DFT results

MnCo5Ga6 in Immm | r2SCAN | worst-axis ρ_0λ 60.3 ×10⁻¹⁶ Ω m²
Co4Ga3Pb in P4/mmm | PBEsol+DMFT | max. long-lived d moment (PM state) 0.337 Bohr magnetons | maximum short-time (τ = 0) d-shell moment 1.396 Bohr magnetons | mass enhancement m*/m 1.631
cesium hexafluoroniobate (CsNbF6) in R-3 | r2SCAN | 11 component of the elastic stiffness tensor in Voigt notation 31.5 GPa | 12 component of the elastic stiffness tensor in Voigt notation 8.7 GPa | 13 component of the elastic stiffness tensor in Voigt notation 4.2 GPa | 33 component of the elastic stiffness tensor in Voigt notation 31.3 GPa | 44 component of the elastic stiffness tensor in Voigt notation 3.0 GPa | 14 component of the elastic stiffness tensor in Voigt notation -0.6 GPa
AlPS4 in I222 | r²SCAN+rVV10 | ratio of bulk modulus to shear modulus 1.97 | v_l 3.68 km/s | transverse wave speed c_T 2.03 km/s | average sound velocity 2.26 km/s | Debye temp. 232 K | κ_ph,min 0.51 W/m·K
AgSnSi2Te6 in C2/c | r²SCAN+rVV10 | number of electrons in occupied 5s states per Te atom 1.8 | Te 5s-band center vs. E_F (occupied states) -11.18 eV | number of electrons in occupied 5p states per Te atom 4.3 | Te 5p-band center vs. E_F (occupied states) -2.69 eV
germanium(IV) sulfide (GeS2) in P42/nmc, electrons | HSE06 with spin–orbit coupling | thermoelectric power at 900 K and a carrier density of 1e+18 cm⁻³ -522 μV/K | thermoelectric power at 900 K and a carrier density of 1e+19 cm⁻³ -333 μV/K | thermoelectric power at 900 K and a carrier density of 1e+20 cm⁻³ -204 μV/K | thermoelectric power at 900 K and a carrier density of 1e+21 cm⁻³ -129 μV/K
FeAu2In in Pmmm | PBEsol | density of states within about 0.4 eV of the Fermi energy 0.721 states/eV per atom | largest single-site spin moment (m_max) 2.598 Bohr magnetons | K_u 2.097 MJ/m³ | orbital magnetic moment of the most magnetic element 0.061 Bohr magnetons | Hill shear modulus 38.89 GPa | Hill-averaged Young's modulus 106.8 GPa
BaZn6Si2 in P4/mmm, silver dopant on a zinc site (Ag_{Zn}) (12-fold site), substituted fraction x = 1/24 | optPBE-vdW (remark: doubtful: it includes the strain energy of another functional's geometry) | substitution energy E_sub -0.36 eV
Fe4NiRh in P4/mmm | r2SCAN | maximum atomic magnetic moment μ_max 3.10 Bohr magnetons | saturation magnetic polarisation J_s 2.16 T | abs((N_↑ − N_↓)/(N_↑ + N_↓)) at E_F 71 % | energy of the lowest non-ferromagnetic order relative to the ferromagnetic state 87 meV per magnetic atom
SrYAuS3 in P21/m | evGW0@r²SCAN | calculated band-gap energy 1.10 eV
Ba3Hf2S7 in Cmmm | r²SCAN+rVV10 | energy above hull (E_hull) 75 meV/atom | cohesive energy E_c 5.61 eV atom⁻¹ | calculated density 5.34 g/cm³ | energy of formation including the spin-orbit interaction -2.145 eV atom⁻¹
amorphous Si46Te31S23 | r²SCAN+rVV10 (remark: a learned potential made the glass) | ⟨Z*⟩ of S -1.68 e | ⟨Z*⟩ of Si 1.41 e | ⟨Z*⟩ of Te -0.85 e
Pb2ZnF6 in P42/ncm | HSE06 | electronic dielectric constant 3.04 | index of refraction (n) 1.74 | birefringence 0.040 | reflectance R (hν < E_g) 0.073 | electronic polarizability volume 12.3 Å³ per formula unit
MgCd3S2Se2 in R3m, (0001)-plane biaxial strain: -2% | PET-OMat-S (machine-learned potential) | lowest optical phonon frequency at Γ (imaginary shown as negative) 50.44 cm^-1
Cs2Sn3Sb2S10 in P21/c, T/K = 300 | r²SCAN+rVV10 | median mean free path of heat-carrying phonons 21 nm | median group speed of heat-conducting phonon modes 1.5 km/s | median lifetime of heat-carrying phonons 12 ps
PbS in P63/mmc | r²SCAN+rVV10 | electric field gradient V_zz at Pb -4.27 ×10²¹ V/m² | (V_xx − V_yy)/V_zz at the Pb site 0.00 | electric field gradient V_zz at S 2.62 ×10²¹ V/m² | (V_xx − V_yy)/V_zz at the S site 0.00 | magnitude of the S quadrupole coupling constant 4.39 MHz | highest pure quadrupole resonance frequency of sulfur 2.20 MHz